DFT results

Compound; Symmetry; Theory; Result
magnesium molybdate; #15; PBEsol; unit-cell volume (Z = 4) 270.3 Å³
MgGaAlSe3Te; P1; PBEsol; unit-cell volume (Z = 1) 187.0 Å³
AgCu₂NbSe₄; #121; vdW-DF-cx; unit-cell volume (Z = 2) 349.4 Å³
vacancy-ordered double perovskite rubidium hexabromostannate; -; r²SCAN; unit-cell volume (36 atoms) 1243 Å³
MnSe; P4/nmm; r2SCAN+rVV10; unit-cell volume (4 atoms) 92.60 Å³
Zr5Sn3; P63/mcm; r²SCAN; "unit-cell volume 364.5 Å³; number of formula units Z 2; volume per atom 22.78 Å³"
magnesium germanium nitride; #156; PET-OMat-S (machine-learned potential); "unit-cell volume 49.34 Å³; number of formula units Z 1"
α-cadmium phosphide; -; PBE+D3; "unit-cell volume 935.2 Å³; number of formula units Z 8; volume per atom 23.38 Å³"